{"compound": "LaAgIn6", "space_group": "No. 123", "method": "r2SCAN meta-GGA", "average La Bader charge [e]": 1.46, "average Ag Bader charge [e]": -0.53, "average In Bader charge [e]": -0.16}
{"compound": "MnH2Cl2", "space_group": "C2/m", "method": "r2SCAN+U+rVV10", "average Mn Bader charge [e]": 1.45, "average H Bader charge [e]": 0.00, "average Cl Bader charge [e]": -0.72}